{"compound": "cubic Y3GeC", "space_group": "Pm-3m, No. 221", "method": "PET-OMat-S (machine-learned potential)", "unit cell volume [Å³]": 111.6, "number of atoms in the cell": 5, "volume per atom [Å³]": 22.32}
{"compound": "ScTaO4", "space_group": "Pc", "method": "GGA-PBEsol", "unit cell volume (12 atoms) [Å³]": 129.0}
{"compound": "L12 Pt3Ge", "space_group": "Pm-3m, No. 221", "method": "SCAN", "unit cell volume (4 atoms) [Å³]": 58.99}
{"compound": "triclinic C15H12BF4N3O", "space_group": "P-1, No. 2", "method": "r2SCAN+rVV10", "conventional cell volume (72 atoms) [Å³]": 655.2}
{"compound": "tetragonal PdMn2Hf3", "space_group": "P4/mmm, No. 123", "method": "vdW-DF-C09", "unit cell volume [Å³]": 96.37, "number of atoms in the cell": 6}
{"compound": "Sc2ZrN2", "space_group": "Immm", "method": "r²SCAN", "cell volume [Å³]": 142.3, "number of atoms in the cell": 10}
{"compound": "ZrMoSi2", "space_group": "P21/m", "method": "GGA-PBEsol", "unit cell volume [Å³]": 124.6, "number of atoms in the cell": 8}
{"compound": "monoclinic ZnCu2SiS2Te2", "space_group": "C2, No. 5", "method": "r²SCAN", "cell volume V (16 atoms) [Å³]": 350.3}
{"compound": "orthorhombic CuRhZr4", "space_group": "Cmmm, No. 65", "method": "MACE-MPA-0 (machine-learned potential)", "cell volume V (12 atoms) [Å³]": 232.6}
{"compound": "orthorhombic GaMg2SbN4", "space_group": "Pmc2_1, No. 26", "method": "r²SCAN", "unit cell volume (16 atoms) [Å³]": 207.0}
{"compound": "trigonal RuFeSrO6", "space_group": "P312, No. 149", "method": "r2SCAN+U", "volume of the unit cell [Å³]": 117.8, "number of formula units Z": 1, "volume per atom [Å³]": 13.09}
{"compound": "GdFe3(BO3)4", "space_group": "R32", "method": "GGA-PBE", "unit cell volume (hexagonal axes, 60 atoms) [Å³]": 618.6}
{"compound": "trigonal ordered SnS1.75Te0.25", "space_group": "P3m1, No. 156", "method": "rVV10", "unit cell volume [Å³]": 293.1, "number of atoms in the cell": 12}
{"compound": "orthorhombic NiCo2FeB4", "space_group": "Amm2, No. 38", "method": "PET-OMat-S (machine-learned potential)", "volume of the unit cell (16 atoms) [Å³]": 125.9, "volume per atom [Å³]": 7.866}
{"compound": "monoclinic GaCuO3", "space_group": "C2/m, No. 12", "method": "r2SCAN+rVV10", "unit-cell volume (20 atoms) [Å³]": 204.4}
{"compound": "monoclinic CrCe8S17", "space_group": "C2/m, No. 12", "method": "r²SCAN", "unit-cell volume [Å³]": 1180, "number of atoms in the cell": 52}
{"compound": "tetragonal Co4RuFeSc2C2", "space_group": "I4/mmm, No. 139", "method": "GGA-PBEsol", "unit cell volume [Å³]": 222.4, "number of formula units Z": 2}
{"compound": "rhombohedral SnSc2C", "space_group": "R-3m, No. 166", "method": "r²SCAN", "unit cell volume (hexagonal axes, 12 atoms) [Å³]": 219.3}
{"compound": "zircon-type SmAsO4", "method": "r²SCAN", "unit cell volume (24 atoms) [Å³]": 331.7}
{"compound": "BaLaCuS3", "space_group": "Pnma", "method": "r²SCAN", "cell volume (Z = 4) [Å³]": 570.7}
{"compound": "tetragonal ordered PbZr0.5Ti0.5O3", "space_group": "P4mm, No. 99", "method": "SevenNet-l3i5 (machine-learned potential)", "conventional cell volume (10 atoms) [Å³]": 143.5}
{"compound": "orthorhombic HfCaO3", "space_group": "Cmcm, No. 63", "method": "r²SCAN", "unit cell volume [Å³]": 514.4, "number of atoms in the cell": 40}
{"compound": "monoclinic Mo2SnO8", "space_group": "P2/c, No. 13", "method": "HSE", "unit cell volume [Å³]": 269.9, "number of formula units Z": 2, "volume per atom [Å³]": 12.27}
{"compound": "tetragonal AlMnAu2", "space_group": "P4/mmm, No. 123", "method": "r²SCAN", "unit cell volume (Z = 1) [Å³]": 64.88}